DFT results

| compound | symmetry | case | method | result |
|---|---|---|---|---|
| YTlPbI6 | P312 | - | PET-OMat-S (machine-learned potential) | isotropic shear modulus μ (Hill approximation) 4.05 GPa; Hill Young's modulus EH 10.75 GPa; single-crystal elastic constant C11 19.93 GPa; single-crystal elastic constant C12 11.06 GPa; single-crystal elastic constant C13 7.04 GPa; single-crystal elastic constant C33 10.56 GPa |
| Sc3BiSbTe | P2/m | SL with (m, n) = (1, 1) | PET-OMAD-S (machine-learned potential) | isotropic shear modulus μ (Hill approximation) 38.76 GPa; Hill Young's modulus EH 98.32 GPa; VRH Poisson's ratio 0.268; speed of sound (longitudinal, polycrystalline) 4.315 km/s; S-wave velocity of the polycrystalline material 2.429 km/s; Debye temperature ΘD from the average sound velocity 275.2 K |
| WMoRh2 | P4/mmm | - | PET-OMat-S (machine-learned potential) | isotropic shear modulus μ (Hill approximation) 140.9 GPa; Hill Young's modulus EH 360.2 GPa; single-crystal elastic constant C11 538.7 GPa; single-crystal elastic constant C12 95.35 GPa; single-crystal elastic constant C13 179.7 GPa; single-crystal elastic constant C33 444.6 GPa |
| Y3Sc2InN6 | P2/m | - | PET-MAD-S 1.6 (machine-learned potential) | isotropic shear modulus μ (Hill approximation) 112.5 GPa; Hill Young's modulus EH 274.7 GPa; maximum zone-centre vibrational frequency of the computational cell 622.2 cm⁻¹; enthalpy of mixing ΔH_mix from the P2/m end members Sc5InN6 and Y5InN6 62.17 meV per atom; VRH Poisson's ratio 0.221; speed of sound (longitudinal, polycrystalline) 7.386 km/s |
| Mn5Ru | Amm2 | - | MACE-MPA-0 (machine-learned potential) | isotropic shear modulus μ (Hill approximation) 73.04 GPa; Hill Young's modulus EH 192.1 GPa; VRH Poisson's ratio 0.315; speed of sound (longitudinal, polycrystalline) 5.478 km/s; S-wave velocity of the polycrystalline material 2.848 km/s; Debye temperature ΘD from the average sound velocity 419.8 K |
| CoAuPd4Sn6 | P-3m1 | - | MACE-MPA-0 (machine-learned potential) | isotropic shear modulus μ (Hill approximation) 26.53 GPa; Hill Young's modulus EH 72.45 GPa; single-crystal elastic constant C11 112.0 GPa; single-crystal elastic constant C12 84.54 GPa; single-crystal elastic constant C13 68.24 GPa; single-crystal elastic constant C33 143.2 GPa |
| Rb2PuCl6 | P-3m1 | - | DFT-PBEsol | isotropic shear modulus μ (Hill approximation) 4.46 GPa; Hill Young's modulus EH 12.07 GPa; single-crystal elastic constant C11 28.17 GPa; single-crystal elastic constant C12 10.31 GPa; single-crystal elastic constant C13 7.06 GPa; single-crystal elastic constant C33 20.49 GPa |
| LuSnSbO6 | P312 | - | vdW-DF2 | isotropic shear modulus μ (Hill approximation) 71.84 GPa; Hill Young's modulus EH 182.8 GPa; single-crystal elastic constant C11 259.8 GPa; single-crystal elastic constant C12 110.5 GPa; single-crystal elastic constant C13 87.78 GPa |